[DFT (r2SCAN)] Nb2MnSi2 (C2/m): Nb-4d N(E_F) per eV per Nb atom = 0.49, Mn-3d N(E_F) per eV per Mn atom = 0.56, Si-3p N(E_F) per eV per Si atom = 0.069
[DFT (r2SCAN)] MgNiPt2 (Cmmm): Ni-3d N(E_F) per eV per Ni atom = 1.16, Pt-5d N(E_F) per eV per Pt atom = 0.36
[r2SCAN+rVV10] InZrS2 (R-3m): In-5s N(E_F) per eV per In atom = 0.13, In-5p N(E_F) per eV per In atom = 0.48, Zr-4d N(E_F) per eV per Zr atom = 0.86, S-3p N(E_F) per eV per S atom = 0.11
[DFT (r2SCAN)] NiPtCuZn (F-43m): Ni-3d N(E_F) per eV per Ni atom = 0.27, Pt-5d N(E_F) per eV per Pt atom = 0.11, Cu-3d N(E_F) per eV per Cu atom = 0.12, Zn-3d N(E_F) per eV per Zn atom = 0.009
[DFT (r2SCAN)] La2PdPt3Sn2 (P3m1): La-5d N(E_F) per eV per La atom = 0.55, La-4f N(E_F) per eV per La atom = 0.076, Pd-4d N(E_F) per eV per Pd atom = 0.22, Pt-5d N(E_F) per eV per Pt atom = 0.22, Sn-5s N(E_F) per eV per Sn atom = 0.035, Sn-5p N(E_F) per eV per Sn atom = 0.70
[DFT (r2SCAN)] VMn2As (Fm-3m): V-3d N(E_F) per eV per V atom = 1.05, Mn-3d N(E_F) per eV per Mn atom = 0.84, As-4s N(E_F) per eV per As atom = 0.12, As-4p N(E_F) per eV per As atom = 0.11
[DFT (r2SCAN)] MnNb4S8 (P63/mmc): Mn-3d N(E_F) per eV per Mn atom = 0.21, Nb-4d N(E_F) per eV per Nb atom = 0.87, S-3p N(E_F) per eV per S atom = 0.14
[DFT (r2SCAN)] Pd8AuZn2 (C2/m): Pd-4d N(E_F) per eV per Pd atom = 0.80, Au-5d N(E_F) per eV per Au atom = 0.23, Zn-3d N(E_F) per eV per Zn atom = 0.007
[DFT (r2SCAN)] Sr11Ca (P4/mmm): Sr-4d N(E_F) per eV per Sr atom = 0.52, Ca-3d N(E_F) per eV per Ca atom = 0.33
[DFT (r2SCAN)] RhIr4 (R-3m): Rh-4d N(E_F) per eV per Rh atom = 1.21, Ir-5d N(E_F) per eV per Ir atom = 0.90
[DFT (r2SCAN)] In2Sn (I4/mmm): In-5s N(E_F) per eV per In atom = 0.13, In-5p N(E_F) per eV per In atom = 0.29, Sn-5s N(E_F) per eV per Sn atom = 0.10, Sn-5p N(E_F) per eV per Sn atom = 0.45
[DFT (r2SCAN)] YPd3Zn2 (P63/mmc): Y-4d N(E_F) per eV per Y atom = 0.65, Pd-4d N(E_F) per eV per Pd atom = 0.17, Zn-3d N(E_F) per eV per Zn atom = 0.009